Simulation summary

Calculations on SrCaI4 (#10) (+2% biaxial strain in the (100) plane, other dimensions held) with rev-vdW-DF2 yield a lowest q = 0 optical phonon frequency ν_opt (minus sign if imaginary) of 33.42 cm⁻¹.
Calculations on titanium silicocarbide MAX phase with DFT-r2SCAN yield a maximum zone-center phonon frequency without the nonanalytic correction of 683 cm⁻¹. In the lab, it shows a highest zone-centre phonon of 673 cm⁻¹ (highest Raman-active mode, A1g, Raman spectroscopy).
Calculations on Y2Cu2O2TeSe (#99) with DFT-r2SCAN (remark: signs depend on the cell's orientation) yield a Pockels coefficient r33 of 1.42 pm/V, a Pockels coefficient r51 of 0.79 pm/V and a Pockels coefficient r13 of -0.06 pm/V.
With DFT-r2SCAN, we obtain for calcium triphosphide (#12) a P 3p orbital occupancy per atom of 3.7 and an occupied P 3p band center relative to the valence band maximum of -3.97 eV.